DFT results

We ran r2SCAN on Ra2SrNpO6 in P21/c, no. 14 and found that its calculated least direct gap is 2.30 eV and its calculated band gap with spin-orbit coupling is 1.93 eV.
When Y3PdSn3Ge2 in P-62m, no. 189 is calculated with r2SCAN, the field gradient Vzz (Sn) is -12.7 ×10²¹ V/m², the field gradient's asymmetry (Sn) is 0.36, the field gradient Vzz (Ge) is -12.1 ×10²¹ V/m², the field gradient's asymmetry (Ge) is 0.00, the quadrupole coupling size (Ge) is 57.2 MHz and the highest NQR line (Ge) is 9.54 MHz.
We ran r2SCAN on Y2HfN3 in Immm and found that its states at the Fermi level is 0.18 per eV per atom.
When 1T-zirconium(IV) sulfide is calculated with HSE06 + SOC, the undoped conductivity over relaxation time (900 K) is 0.00066 ×10¹⁸ per Ω m s.
We ran r²SCAN with HSE06 band edges on the O(i) defect in yttrium orthovanadate in Cmcm, no. 63 and found that its transition level above valence band (+2/+1) is 0.74 eV, its transition level below conduction band (+2/+1) is 4.13 eV, its transition level above valence band (+1/0) is 1.55 eV, its transition level below conduction band (+1/0) is 3.32 eV, its transition level above valence band (0/-1) is 2.84 eV and its transition level below conduction band (0/-1) is 2.04 eV.
We ran r²SCAN+rVV10 on the Mo(110) (Im-3m)/TaRu(101) (P4/mmm) interface and found that its work of separation is 5.83 J/m², its shortest distance across is 2.72 Å and its contact potential is 0.0118 eV.
When antimony telluroiodide in C2/m, no. 12 (300 K) is calculated with r²SCAN+rVV10, the median speed (heat carriers along the worst direction) is 0.81 km/s and the median lifetime (heat carriers along the worst direction) is 15 ps.
We ran r²SCAN+rVV10 on Ba2MnZrSe5 in Cmc21, no. 36 (600 K) and found that its frequency below which heat is carried (50%) is 32 cm-1 and its frequency below which heat is carried (90%) is 91 cm-1.
We ran r2SCAN on Ni5Ir in Cmmm, no. 65 and found that its permittivity at 633 nm (ε1) is -14 and its permittivity at 633 nm (ε2) is 26.
We ran HSE06 + SOC on holes in Ba2As6O11 in P1 and found that its Seebeck coefficient at 900 K (doping 1e+18 per cm³) is 755 μV/K, its Seebeck coefficient at 900 K (doping 1e+19 per cm³) is 556 μV/K, its Seebeck coefficient at 900 K (doping 1e+20 per cm³) is 358 μV/K and its Seebeck coefficient at 900 K (doping 1e+21 per cm³) is 158 μV/K.
When Ni8Ga in I4/mmm is calculated with PBEsol, the formation energy is -0.13 eV/atom.
We ran r2SCAN on Sc2HfCu4Si4 in Immm, no. 71 and found that its field gradient Vzz (Sc) is 1.30 ×10²¹ V/m², its field gradient's asymmetry (Sc) is 0.07, its quadrupole coupling size (Sc) is 6.92 MHz, its highest NQR line (Sc) is 1.48 MHz, its field gradient Vzz (Hf) is 9.22 ×10²¹ V/m² and its field gradient's asymmetry (Hf) is 0.07.